Calculated properties

When orthorhombic cesium lead neptunium oxide CsPbNpO$_{6}$ [Imma, no. 74] is calculated with DFT (r2SCAN), the EFG V$_{zz}$ (Cs) is 0.69 ×10²¹ V/m², the asymmetry parameter η of the Cs EFG tensor is 0.35, the Cs quadrupolar coupling constant C$_{Q}$ (absolute value) is 0.058 MHz, the highest ν$_{NQR}$(Cs) is 0.012 MHz, the EFG V$_{zz}$ (Pb) is -43.7 ×10²¹ V/m² and the asymmetry parameter η of the Pb EFG tensor is 0.06. We ran hybrid DFT (HSE06) on trigonal intermetallic LaScNi$_{2}$Sn$_{2}$ [P$\bar{3}$m1, no. 164] (at 3 GPa) (remark: without LO-TO splitting) and found that its maximum zone-center phonon frequency (no LO-TO splitting) is 243 cm^-1.